Calculated properties

Formula & Space group & Method & Resistivity times mean free path [10⁻¹⁶ Ω m²] & Resistivity times mean free path, along the best axis [10⁻¹⁶ Ω m²] & Resistivity times mean free path, along the worst axis [10⁻¹⁶ Ω m²] & Spin polarisation of the current, negative for the minority spin [%] \\
\hline
Ca-Mg-Sn compound Ca$_4$MgSn$_3$ & I4/mcm, no. 140 & r2SCAN+rVV10 & 71.7 & 51.8 & 313.4 & 0.00 \\